First-principles data

When a K atom occupying a Cs lattice site (K_Cs) in Cs2MoCl4Br2 in No. 139 (substituted fraction x = 1/8) is calculated with PBEsol+DMFT, the largest screened d-shell local moment in the paramagnetic phase is 1.872 μ_B and the maximum instantaneous local moment of a d shell is 2.280 μ_B.
We ran HLE16 on a neutral vacancy on the Cl sublattice (V_Cl) in La2CN3Cl in No. 65 (28-atom host supercell) and found that its total spin moment m_s of the cell is 0.995 μ_B and its largest atomic spin magnetic moment is 0.234 μ_B.
When Sr3O2(AsO4) in No. 36 is calculated with DFT (r2SCAN), the effective mass of electrons along the crystallographic c axis is 2.0 m_e.
When Te6O11Br2 in Cmcm is calculated with r2SCAN+rVV10, the hole eff. mass (b direction) is 0.83 m_e, the effective hole mass along the crystallographic c axis is 2.1 m_e and the m_h* (∥ a) is 5.4 m_e.
When NbCo4Pt in No. 216 is calculated with DFT (r2SCAN), the total magnetic moment per atom is 1.1 μB per atom.
We ran DFT (r2SCAN) on ordered Sn0.375Si0.625 in No. 160 and found that its atomic volume is 25 A^3/atom.
We ran r2SCAN+rVV10 on ordered Ba0.5Sr0.5Sb2 in No. 6 and found that its number of electrons in occupied 5p states per Ba atom is 6.0, its normalized first moment of the occupied Ba 5p projected density of states about E_F is -14.08 eV, its number of electrons in occupied 5s states per Sb atom is 1.8, its normalized first moment of the occupied Sb 5s projected density of states about E_F is -9.49 eV, its number of electrons in occupied 5p states per Sb atom is 3.8 and its normalized first moment of the occupied Sb 5p projected density of states about E_F is -2.83 eV.
We ran RPA@r2SCAN on Hf2CN in No. 12 and found that its ΔE_f is -1.5 eV per atom.
When FeAl4 in No. 15 is calculated with DFT (r2SCAN), the nearest-neighbour bond length d(Fe–Al) is 2.31 Å.
When LaPdZn4 in No. 51 is calculated with DFT (r2SCAN), the C44 is 6.7 GPa, the C55 is 29.6 GPa and the C66 is 50.4 GPa.
When MnAu2In in No. 47 is calculated with hybrid DFT (HSE06) (remark: doubtful: it includes the strain energy of another functional's geometry), the ΔE_f is -0.2 eV per atom.
When As2S3O12 in P21/c is calculated with r2SCAN+rVV10, the mean Bader atomic volume of arsenic is 15.2 Å^3, the mean Bader atomic volume of sulfur is 3.7 Å^3 and the mean Bader atomic volume of oxygen is 15.6 Å^3.
When PrZnSbO in No. 129 (temperature: 300 K) is calculated with DFT (r2SCAN), the phonon thermal conductivity along the a axis is 4.4 W/m·K, the lattice thermal conductivity along [010] is 4.4 W/m·K and the κ_L along c is 1.9 W/m·K.
We ran DFT (r2SCAN) on Dy2OS2 in No. 62 and found that its one-dimensional rms displacement of Dy atoms at 298 K is 0.077 Å, its one-dimensional rms displacement of O atoms at 298 K is 0.076 Å and its one-dimensional rms displacement of S atoms at 298 K is 0.086 Å.
When hcp Pd is calculated with DFT (r2SCAN), the interband ε_2 at 3 eV is 11 and the interband ε_2 at 5 eV is 5.4.
When Tl2Hg3Te4 in No. 15 is calculated with r2SCAN's bands fitted to HSE06's (with spin-orbit coupling), the energy gap E_g of the band structure used, at the HSE06+SOC level is 1.13 eV.